| Crystal | Space group | Theory | R at λ = 450 nm [%] | R at λ = 550 nm [%] | R at λ = 633 nm [%] | R at λ = 650 nm [%] |
|---|---|---|---|---|---|---|
| intermetallic Ni6RhZn | Fmmm, orthorhombic | r²SCAN | 64 | 66 | 69 | 69 |
| intermetallic Sc2IrPd | P4/mmm, tetragonal | r²SCAN | 33 | 48 | 51 | 52 |
| intermetallic TiNbAl | P6_3/mmc, hexagonal | r²SCAN | 56 | 55 | 57 | 57 |
| ZnAuCu2Mg2Sc2 | P-4m2, tetragonal | r²SCAN | 38 | 45 | 60 | 63 |
| niobium germanide (NbGe) | Cmcm, orthorhombic | r²SCAN | 47 | 52 | 52 | 51 |
| intermetallic TiCu2Zn3 | P4/mmm, tetragonal | r²SCAN | 45 | 51 | 58 | 59 |
| intermetallic Ta4Rh5In | P4/mmm, tetragonal | r²SCAN | 54 | 57 | 56 | 56 |
| intermetallic NbNi2Rh | Pmmn, orthorhombic | r²SCAN | 62 | 60 | 60 | 60 |
| intermetallic Ni2AuZn8 | C2/m, monoclinic | r²SCAN | 64 | 64 | 64 | 65 |
| intermetallic Ca3MgPt3 | Cmcm, orthorhombic | r²SCAN | 35 | 44 | 52 | 53 |
| hafnium iridium germanide (HfIrGe) | Pnma, orthorhombic | r²SCAN | 45 | 50 | 51 | 51 |
| cerium nickel beryllium silicide (Ce2Ni3BeSi4) | P-4m2, tetragonal | r²SCAN | 43 | 47 | 50 | 51 |
| HgSbAs | R3m | r²SCAN+rVV10 | 56 | 49 | 46 | 45 |
| intermetallic CaNi3Sn2 | P6_3/mmc, hexagonal | r²SCAN | 39 | 46 | 52 | 54 |
| intermetallic La6RuIr2Pd | R3, rhombohedral | r²SCAN | 50 | 48 | 48 | 48 |
| intermetallic ScPdCuZn | F-43m, cubic | r²SCAN | 35 | 30 | 75 | 78 |